First-principles data

## orthorhombic In$_4$IrSr (space group #51)
HSE06+SOC results
intrinsic electron or hole concentration at room temperature: 3.1e+21 per cm³
intrinsic electron or hole concentration at 600 K: 3.2e+21 per cm³
intrinsic electron or hole concentration at 900 K: 3.2e+21 per cm³